Calculated properties

| compound | space group | functional | resistivity times mean free path along worst axis [×10⁻¹⁶ Ω m²] |
|---|---|---|---|
| La3Cu2Ag4 | C2/m | r2SCAN | 19.7 |